Calculated properties

CaSbF5 (Cc) / r2SCAN / volume of the conventional unit cell: 464.8 Å³ / number of atoms in the cell: 28
LaCd2ZnP3 (Cmcm) / PBEsol / cell volume (28 atoms): 622.2 Å³
DyRhGe2 (Immm, orthorhombic) / r2SCAN / unit-cell volume: 598.4 Å³ / number of formula units Z: 8
ordered Sn0.5Ge0.125Si0.375 (Pmm2, orthorhombic) / PET-OMat-S (machine-learned potential) / cell volume V (8 atoms): 226.7 Å³
LiMn2Rh3 (P4/mmm) / r2SCAN / conventional cell volume (6 atoms): 79.43 Å³
Rb2WCl6 (Fm-3m, cubic) / PBE / volume of the unit cell (36 atoms): 1060 Å³
Sc4Au3Cu (P4/mmm, tetragonal) / PBEsol / cell volume (8 atoms): 146.8 Å³
MgSc (Pm-3m) / PET-OMAD-S (machine-learned potential) / unit cell volume (2 atoms): 45.20 Å³ / volume per atom: 22.60 Å³
Pd2Cu5Be5 (P4/mmm) / r2SCAN / volume of the conventional unit cell: 125.2 Å³ / number of formula units Z: 1
LiPbP3O9 (P-1, triclinic) / r2SCANh / cell volume V (28 atoms): 354.5 Å³
PaOI3 (Pnma, orthorhombic) / r2SCAN+rVV10 / cell volume V: 695.2 Å³ / number of atoms in the cell: 20 / volume per atom: 34.76 Å³
2H-WTe2 (P6_3/mmc, hexagonal) / LDA / unit cell volume: 145.0 Å³ / number of formula units Z: 2 / volume per atom: 24.17 Å³
BaFeSb2O6 (R3, rhombohedral) / vdW-DF-C09 (remark: doubtful: it relaxed to a cell whose proportions differ from the given one's by over 8%) / cell volume (hexagonal axes): 448.3 Å³ / number of formula units Z: 3
AlB3As2P2 (Fmm2, orthorhombic) / HISS / cell volume (Z = 4): 463.1 Å³ / volume per atom: 14.47 Å³
ordered CdSn0.5Si0.5As2 (I-4, tetragonal) / r2SCAN+rVV10 / volume of the conventional unit cell (16 atoms): 412.2 Å³
LiInC2 (R-3m, rhombohedral) / r2SCAN / cell volume (hexagonal axes, 48 atoms): 791.5 Å³
LiAg3 (Pm-3m) / PET-MAD-S 1.6 (machine-learned potential) / unit cell volume: 66.44 Å³ / number of atoms in the cell: 4
TaTi3C2V2 (Pmm2) / PET-OMat-S (machine-learned potential) / unit-cell volume (8 atoms): 113.8 Å³
Li2BiNbO6 (Amm2, orthorhombic) / MACE-MPA-0+D3(BJ) (machine-learned potential) / conventional cell volume (20 atoms): 298.8 Å³
Y3AuAl3Si2 (P-62m, hexagonal) / HSE06 / conventional cell volume: 177.4 Å³ / number of formula units Z: 1
Ti3Co4Zn (R-3m, rhombohedral) / r2SCAN+rVV10 / unit cell volume (hexagonal axes): 301.4 Å³ / number of atoms in the cell: 24
KRuO3 (P2_1/c, monoclinic) / PBEsol / cell volume (20 atoms): 392.6 Å³
Nb3Rh (Pm-3n) / r2SCAN / volume of the conventional unit cell: 136.2 Å³ / number of formula units Z: 2
cubic double perovskite Ba2YNbO6 / rev-vdW-DF2 / volume of the unit cell: 615.5 Å³ / number of atoms in the cell: 40
In2TeS (Fmmm, orthorhombic) / PET-MAD-S 1.6 (machine-learned potential) / unit cell volume: 958.6 Å³ / number of formula units Z: 8
La2Cu2GeAl (P-6m2) / r2SCAN / cell volume V: 137.2 Å³ / number of formula units Z: 1
Be2PH (R-3m) / r2SCAN / conventional cell volume (hexagonal axes, 12 atoms): 145.0 Å³
TiVSi4 (F222, orthorhombic) / r2SCAN / volume of the conventional unit cell (24 atoms): 317.1 Å³
Ca6MgCd3In2 (I4mm, tetragonal) / r2SCAN / conventional cell volume: 682.5 Å³ / number of formula units Z: 2
As2P5Cl3 (Cm) / PBE+D3(BJ) / unit cell volume: 441.3 Å³ / number of atoms in the cell: 20 / volume per atom: 22.07 Å³
ZrWC (P-62m, hexagonal) / PET-OMat-S (machine-learned potential) / unit cell volume: 123.0 Å³ / number of atoms in the cell: 9 / volume per atom: 13.67 Å³
diopside (CaMgSi2O6) (C2/c, monoclinic) / r2SCAN0 / volume of the conventional unit cell (40 atoms): 432.8 Å³